Simulation summary

We ran DFT (r2SCAN) on a randomly substituted solid solution of Te(O0.9375S0.0625)2 (P41212) and found that its volume is 16 Å3/atom.

We ran DFT (r2SCAN) on La2CuPN (P21/m) and found that its C_abs/V of a small sphere in water (400–700 nm) is 13 μm²/μm³ and its C_abs/V of a small sphere in water (700–1350 nm) is 8.5 μm²/μm³.